DFT results

PBE+D3 gives spinel CdFe2O4 (Fd-3m) a Fe spin moment of 3.60 μB.

RPBE predicts that theta-Fe4Al13 (C2/m) has a Fe spin moment of 0.00 μB.